Calculated properties

[r2SCAN+rVV10] orthorhombic CdCl₂·H₂O [Cmcm]: distance to the next valence band = 0.20 eV
[r2SCAN] RbAgRe2O8 [C2/m]: distance to the next valence band = 0.37 eV
[r2SCAN] triclinic Sn₂GeF₆ [P-1]: distance to the next valence band = 0.29 eV
[r2SCAN+rVV10] orthorhombic Fr₂Sb₃ [Fmmm]: distance to the next valence band = 0.58 eV
[r2SCAN] scheelite-type hafnium silicate: distance to the next valence band = 0.00 eV
[r2SCAN] LaMo2SbO9 [C2/c]: distance to the next valence band = 0.00 eV
[r2SCAN+rVV10] rhombohedral NaSr₂InCl₆ [R3]: distance to the next valence band = 1.69 eV
[r2SCAN+rVV10] trigonal LuGeTe₃ [P-31m]: distance to the next valence band = 0.00 eV
[r2SCAN] rhombohedral Li₄Sn₃S₈ [R-3m]: distance to the next valence band = 0.00 eV
[r2SCAN] trigonal LiAsTeO₆ [P-31c]: distance to the next valence band = 0.00 eV
[r2SCAN+rVV10] orthorhombic Tl₄ICl₃ [Cmmm]: distance to the next valence band = 0.11 eV
[r2SCAN] Rb5SbO4F2 [Amm2]: distance to the next valence band = 0.02 eV